{"formula": "SnV5(PO4)6", "sg": "P1", "xc": "hybrid DFT (HSE06)", "calculated lowest direct bandgap [eV]": 0.18}
{"formula": "MnGaPa2O8", "sg": "C2/m", "xc": "hybrid DFT (HSE06)", "calculated lowest direct bandgap [eV]": 3.53, "calculated band gap with SOC [eV]": 3.33}
{"formula": "BaHo2ZnO5", "sg": "Pnma", "xc": "r2SCANh", "remark": "4f levels left out", "calculated lowest direct bandgap [eV]": 4.51}
{"formula": "TlMn2In2Cl7", "sg": "C2/m", "xc": "hybrid DFT (HSE06)", "calculated lowest direct bandgap [eV]": 3.98, "calculated band gap with SOC [eV]": 3.85}